Calculated properties

trigonal Cs2LiCoF6 in P-3m1, trigonal / Boltzmann equation in r2SCAN+U / average lattice thermal conductivity at 300 K from the Boltzmann transport equation with r2SCAN+U: 1.59 W/m-K / r2SCAN+U BTE phonon thermal conductivity κ_ph in the direction of poorest heat conduction at 300 K: 1.16 W/m-K / ratio of κ_ph along the most conductive direction to that along the least conductive (300 K, Boltzmann equation, r²SCAN+U): 2.12
orthorhombic KNi2CoO6 in Cmcm, orthorhombic / Boltzmann equation in r2SCAN+U / average lattice thermal conductivity at 300 K from the Boltzmann transport equation with r2SCAN+U: 36.34 W/m-K / relative contribution of phonon coherences to the lattice thermal conductivity at 300 K (BTE, r2SCAN+U): 2 %